According to r²SCAN+rVV10, amorphous Ta57Ti43 oxide (remark: a learned potential made the glass) has a Cahill-Watson-Pohl minimum thermal conductivity at room temperature of 0.87 W/(m·K), a κ_min (Cahill-Pohl, high-T limit) of 0.95 W/(m·K), a compressional wave velocity of 4.56 km/s and a shear wave speed of 2.41 km/s.